Simulation summary

Task: estimate the r2SCAN+rVV10 result for Ge2Se3 (R-3m) (at 300 K).
Answer: median heat-carrier MFP 9.4 nm, median group velocity of heat-carrying phonons 2.0 km/s and median phonon lifetime (heat-carrying modes) 4.5 ps

Q: What does r2SCAN meta-GGA give for BiAlO3 (Pcca, No. 54) (at T = 600 K)?
A: The median heat-carrier MFP is 5.3 nm, the median group velocity of heat-carrying phonons is 2.2 km/s and the median phonon lifetime (heat-carrying modes) is 3.5 ps.